DFT results

- ZnCdHfO₄ (space group Amm2, No. 38): r2SCAN (remark: doubtful: the cell and its end members may not have kept one structure) formation energy referenced to the Cmmm phases of Zn₂HfO₄ and Cd₂HfO₄ 38.95 meV atom⁻¹